Calculations on orthorhombic K2Na2TiTe4 in C222, no. 21 with PET-MAD-S 1.6 (machine-learned potential) yield a cell volume V of 714.3 Å³, a number of formula units Z of 2 and a volume per atom of 39.68 Å³.
Calculations on rhombohedral MgPb3S4 in R-3m, no. 166 with DFT-r2SCAN yield a cell volume V (hexagonal axes, 24 atoms) of 583.9 Å³.
Calculations on NaTl-type LiZn in Fd-3m, no. 227 with DFT-r2SCAN yield a cell volume V of 226.8 Å³ and a number of formula units Z of 8.
Calculations on tetragonal HfGeSi4N8 in I-4, no. 82 with GFN1-xTB (tight binding) yield a cell volume V (Z = 2) of 316.6 Å³.
Calculations on tetragonal ScZrTaO6 in P42nm, no. 102 with r²SCAN+rVV10 yield a cell volume V (Z = 2) of 217.8 Å³ and a volume per atom of 12.10 Å³.
Calculations on rhombohedral BiCrBPTe6 in R3, no. 146 with r²SCAN+rVV10 yield a cell volume V (hexagonal axes, 30 atoms) of 874.5 Å³.
With DFT-HSE06, we obtain for orthorhombic Hf3B4 in Immm, no. 71 a cell volume V of 162.5 Å³ and a number of formula units Z of 2.
With TM, we obtain for Rh7In in Fm-3m a cell volume V of 458.4 Å³ and a number of formula units Z of 4.
Calculations on tetragonal Ir2InGa in P4/mmm, no. 123 with vdW-DF-cx yield a cell volume V of 61.79 Å³ and a number of atoms in the cell of 4.
Calculations on triclinic Li2AgMnBr6 in P1, no. 1 with r²SCAN+U+rVV10 yield a cell volume V of 242.0 Å³ and a number of formula units Z of 1.
With r²SCAN+D3(BJ), we obtain for trigonal V2TeSe6 in P-31m, no. 162 a cell volume V (9 atoms) of 203.9 Å³.
Calculations on monoclinic manganic fluoride (MnF3) in C2/c, no. 15 with DFT-HSE06 yield a cell volume V (16 atoms) of 218.9 Å³ and a volume per atom of 13.68 Å³.
Calculations on monoclinic Sn3Se2I2 in C2/m, no. 12 with DFT-PBEsol yield a cell volume V (Z = 2) of 467.5 Å³.
With DFT-PBEsol, we obtain for Ba3Er2P4S16 in Pbcn a cell volume V (Z = 4) of 2396 Å³ and a volume per atom of 23.96 Å³.
With PET-OMAD-S (machine-learned potential), we obtain for MgZn7S7Se in P3m1 a cell volume V of 319.5 Å³ and a number of formula units Z of 1.
With DFT-PBEsol, we obtain for rock-salt TiC in Fm-3m a cell volume V (Z = 4) of 79.22 Å³ and a volume per atom of 9.902 Å³.
Calculations on tetragonal Ru2HgSi in P4/mmm, no. 123 with DFT-PBEsol yield a cell volume V (Z = 1) of 57.70 Å³ and a volume per atom of 14.42 Å³.
Calculations on cubic Ca2ScAuO6 in Fm-3m, no. 225 with DFT-PBEsol yield a cell volume V (40 atoms) of 493.2 Å³ and a volume per atom of 12.33 Å³.
With DFT-r2SCAN, we obtain for AgAlSe2 in P42/m a cell volume V (Z = 2) of 240.1 Å³ and a volume per atom of 30.01 Å³.
Calculations on tetragonal CaPbTi2O6 in P4mm, no. 99 with DFT-r2SCAN yield a cell volume V of 121.6 Å³ and a number of atoms in the cell of 10.
With DFT-r2SCAN, we obtain for tetragonal ZrFe5Pt4 in P4/m, no. 83 a cell volume V of 144.4 Å³ and a number of atoms in the cell of 10.
Calculations on PtGe in P63/mmc with TM (remark: doubtful: the cell isn't fully relaxed) yield a cell volume V of 67.30 Å³ and a number of atoms in the cell of 4.
With revPBE, we obtain for monoclinic tungstia in P21/c, no. 14 a cell volume V of 468.5 Å³, a number of formula units Z of 8 and a volume per atom of 14.64 Å³.
With DFT-PBEsol, we obtain for cubic hafnium monosilicide (HfSi) in F-43m, no. 216 a cell volume V of 215.1 Å³ and a number of atoms in the cell of 8.